DFT results

Formula, Symmetry, Case, expt., Functional, Result
BaNa2Pb, "Pmmn, #59", -, -, r²SCAN, ΔEf -0.42 eV per atom
GeLi2Ni, "P63/mmc, #194", -, -, r²SCAN, total magnetic moment per atom 0.00 Bohr magnetons per atom
CsLaTe4, P4/nbm, -, -, r2SCAN+rVV10, calculated density 5.53 g/cc; energy above the convex hull of competing phases -3 meV per atom; cohesive energy (E_coh) 3.72 eV per atom
cubic BaTiO3, Pm-3m, +0.8% biaxial strain in the (001) plane, "unstrained BaTiO3 (Pm-3m): band gap 3.41 eV (thermal gap from high-temperature equilibrium conductivity (above 600 C), conductivity minimum vs PO2)", HSE06, calculated Eg^dir 3.128 eV